First-principles data

compound & symmetry & system & method & plasma energy from the DMFT conductivity integrated up to 0.5 eV [eV] \\
\hline
Mn$_4$Fe$_2$Ga$_3$ & P$\bar{3}$m1 & u: 3.0, j: 0.3, double counting: fixed, bands: r2scan, kelvin: 600, wavelength: 5000 & r2SCAN+DMFT at 600 K with U = 3 eV, J = 0.3 eV and a fixed double counting, paramagnetic, from the conductivity under 0.5 eV & 4.39 \\